Computed values

r²SCAN gives Eu2BiVO6 (space group Cmc21, #36) a saturation magnetic polarisation Js of 1.04 T. r²SCAN predicts that NaZnBe2F8 (space group C2/m) has a saturation magnetic polarisation Js of 0.083 T and a spin polarization P at the Fermi energy of -100 %. r²SCAN+U predicts that Ba2Eu3Cu2Mn2O12 (space group I4/mmm, #139) has a saturation magnetic polarisation Js of 0.018 T and a spin polarization P at the Fermi energy of 51 %. r²SCAN gives TiNi15Al4 (space group P4/mmm) a saturation magnetic polarisation Js of 0.18 T and a spin polarization P at the Fermi energy of -69 %. r²SCAN+rVV10 gives C34H32Cl4CuN6O2 (space group P-1, #2) a saturation magnetic polarisation Js of 0.014 T. r²SCAN gives TiFe2Pt3 (space group Pmmm, #47) a saturation magnetic polarisation Js of 0.83 T and a spin polarization P at the Fermi energy of -29 %. r²SCAN+U predicts that Mn2Am3Sb3O14 (space group R-3m, #166) has a saturation magnetic polarisation Js of 0.74 T. r²SCAN gives TlPuO(AsO4) (space group C2/c) a saturation magnetic polarisation Js of 0.35 T. r²SCAN+rVV10 predicts that Rb6AgCl8 (space group R-3, #148) has a saturation magnetic polarisation Js of 0.025 T and a spin polarization P at the Fermi energy of -100 %. r²SCAN+U predicts that BaLuCo4O7 (space group Pna21) has a saturation magnetic polarisation Js of 0.067 T. r²SCAN gives Ag2AlSnS4 (space group I-4) a saturation magnetic polarisation Js of 0.057 T and a spin polarization P at the Fermi energy of 40 %. r²SCAN predicts that Mn2TiV3(PO4)6 (space group R3, #146) has a saturation magnetic polarisation Js of 0.13 T and a spin polarization P at the Fermi energy of -100 %. r²SCAN+U gives NaPu2Br6 (space group R3) a saturation magnetic polarisation Js of 0.39 T. r²SCAN predicts that Sr2CaBiO6 (space group P21/c, #14) has a saturation magnetic polarisation Js of 0.077 T and a spin polarization P at the Fermi energy of -100 %. r²SCAN+U gives Li4Fe3Nb2V3O16 (space group P1, #1) a saturation magnetic polarisation Js of 0.28 T. r²SCAN gives Sr3ScTi2O9 (space group P-3m1, #164) a saturation magnetic polarisation Js of 0.062 T and a spin polarization P at the Fermi energy of -73 %. r²SCAN+U gives Na7U5Si4O24 (space group P-1, #2) a saturation magnetic polarisation Js of 0.021 T. r²SCAN+U gives Sr2InPuO6 (space group P21/c, #14) a saturation magnetic polarisation Js of 0.24 T. r²SCAN predicts that UCo5 (space group R-3m) has a saturation magnetic polarisation Js of 0.73 T and a spin polarization P at the Fermi energy of -60 %. r²SCAN gives Fr4RbHg3F12 (space group Im-3m) a saturation magnetic polarisation Js of 0.028 T and a spin polarization P at the Fermi energy of -98 %. r²SCAN predicts that Sc2ZnAl3 (space group P63/mmc, #194) has a saturation magnetic polarisation Js of 0.069 T and a spin polarization P at the Fermi energy of 12 %. r²SCAN gives Ba4AgGe3 (space group Pmm2, #25) a saturation magnetic polarisation Js of 0.033 T and a spin polarization P at the Fermi energy of -12 %. r²SCAN predicts that TaCr (space group P63/mmc, #194) has a saturation magnetic polarisation Js of 0.005 T and a spin polarization P at the Fermi energy of 0.0 %. r²SCAN predicts that Sc2Fe5CoB2 (space group P4/mbm, #127) has a saturation magnetic polarisation Js of 1.08 T and a spin polarization P at the Fermi energy of -43 %.